Simulation summary

With SevenNet-l3i5 (machine-learned potential), we obtain for LuNbO4 (lutetium niobate) in P4/nbm a volume of 11.9 Å³/atom. With r2SCAN+rVV10, we obtain for amorphous Ta52Ti21Ge20Nb7 oxide (remark: a learned potential made the glass) an electronic dielectric constant of 4.14 and a static dielectric constant of 18.4. With r2SCAN with HSE06 band edges, we obtain for a Ga-on-S antisite (Ga_S) in hexagonal gallium(III) sulfide (6a position with (x, y, z) = (0.0, 0.35, 0.87)) (remark: further charges may be stable) an emission width at 300 K (electron capture at charge 0) of 0.44 eV. With DFT-r2SCAN, we obtain for In replacing Hf (In_Hf) in HfO2 (hafnium oxide) in Pca21 (remark: some electrons of In_Hf(-3) may be the host's own; the host may rearrange around In_Hf(-3)) a metastable transition level above valence band (-2/-3) of 4.49 eV. Calculations on the (001) surface plane of MgSc3In in Cmcm (7.0 Å thick) with DFT-r2SCAN yield a work function of 3.62 eV. Calculations on Na5Li3Ti2S8 in C2/c with DFT-r2SCAN yield a gap slope with pressure of -4.8 meV/GPa, a calculated gap slope with log volume of 0.15 eV, a calculated least direct gap slope with log volume of -0.05 eV and a hydrostatic bulk modulus of 31.6 GPa. With r2SCAN with HSE06 band edges, we obtain for Si replacing B (Si_B) in CaAl2O(BO3)2 in R-3c a zero phonon line (electron capture at charge +1) of 3.41 eV, a relaxation energy (electron capture at charge +1) of 2.53 eV, a mean phonon energy (electron capture at charge +1) of 50 meV, a lower bound on the Huang Rhys factor (electron capture at charge +1) of 50.6 and a classical barrier to nonradiative capture (electron capture at charge +1) of 0.08 eV. Calculations on the (001) surface plane of RbNaGe2O5 in Pna21 with DFT-r2SCAN yield a surface energy of 0.47 J/m2. With DFT-PBEsol, we obtain for K2TlTaSe4 in I-42m (-2.4% biaxial strain in the (001) plane) (remark: without LO-TO splitting) a top optical phonon of 271 cm-1. Measurements on WTe2 (Pmn21) find a formation enthalpy of -38 kJ/mol (single crystal, 298.15 K, fluorine combustion calorimetry). Calculations on WTe2 in Pnnm with r2SCAN+rVV10 yield an energy of formation of 0.14 eV/atom. Calculations on Ag3CuS2 in R-3m with PET-OMat-S (machine-learned potential) yield a lowest optical phonon at the zone centre (negative if imaginary) of 26.64 cm⁻¹. With PBEsol+DMFT, we obtain for Ag5CoSn2 in R3m a largest lasting moment of a d shell in the paramagnet of 0.683 μB, a largest instantaneous moment of a d shell of 1.488 μB and a mass enhancement of the quasiparticles of 1.722. With r2SCAN+rVV10, we obtain for Sn3Te2Cl2 in C2/m a hole density of states mass of 0.70 m_e, an effective density of valence states at 300 K of 1.5e+19 per cm³ and a distance to the next valence band of 0.94 eV. Calculations on RbEuHgSe3 in Cmcm with r2SCAN+rVV10 yield a band centre from the Fermi level (filled shells, Hg 5d) of -6.65 eV, an electrons per atom (filled shells, Se 4p) of 4.8 and a band centre from the Fermi level (filled shells, Se 4p) of -1.61 eV. With DFT-r2SCAN, we obtain for Zr4InC2P in P-6m2 a unscreened plasma energy of free electrons of 3.76 eV, a least unscreened plasma energy over polarisations of 1.45 eV, a lowest plasmon of 16.53 eV, a sunlight absorbed by an opaque piece of 50 %, a daylight through a 10 nm film of 29 % and a width of hyperbolic range of 0.00 eV. With r2SCAN+rVV10, we obtain for Cs3KCd2Cl8 in P-3m1 a field gradient Vzz (K) of -1.68 ×10²¹ V/m², a field gradient's asymmetry (K) of 0.00, a quadrupole coupling size (K) of 2.45 MHz, a highest NQR line (K) of 1.23 MHz, a field gradient Vzz (Cd) of -7.84 ×10²¹ V/m² and a field gradient's asymmetry (Cd) of 0.00. With DFT-r2SCAN, we obtain for Cr3Pd12Ga in P4/mmm a largest spin moment within a sphere of 3.45 μB. Calculations on GaN covered by amorphous Ge0.8B0.2O1.9 with r2SCAN with hybrid band edges (remark: a learned potential made the glass) yield a hole barrier of 2.565 eV. With r2SCAN with HSE06 band edges, we obtain for N on O's site in LiNbO3-type ZnGeO3 in R3c a zero phonon line (hole capture at charge -1) of 2.24 eV. With DFT-r2SCAN, we obtain for Pb3HgSnTe5 in R3m a volume of 33.0 Å³/atom. Calculations on Hf2Nb4C3As3 in C2/c with DFT-r2SCAN yield a band centre from the Fermi level (filled shells, As 4s) of -11.69 eV, an electrons per atom (filled shells, As 4p) of 3.6 and a band centre from the Fermi level (filled shells, As 4p) of -3.71 eV. Calculations on Th4AuAs3 in Pm-3m with r2SCAN+rVV10 yield a density of 10.26 g/cm³, an energy above competing phases of 22 meV/atom, a cohesive energy of 6.14 eV/atom and a states at Fermi level of 0.70 per eV per atom. Calculations on Hg2GeSiP4 in I-4 (evaluated at temperature T = 300 K) with DFT-r2SCAN yield a lattice thermal conductivity of 2.5 W/(m K), an isotopically pure lattice thermal conductivity of 2.5 W/(m K), a lattice thermal conductivity in 100 nm grains of 1.4 W/(m K), a lattice thermal diffusivity of 1.5 mm²/s, an isochoric heat capacity of 1.67 MJ/(m³ K) and a heat capacity weighted anharmonic linewidth percent of frequency of 1.2. Calculations on LaYIrO6 in P-31c with r2SCAN and HSE06 yield an electronic permittivity of 5.21, a refractive index of 2.28, a birefringence of 0.148, a reflectance below the gap of 0.153, an electronic polarisability of 18.5 Å³ per formula unit and a highest polar longitudinal frequency of 706 cm-1.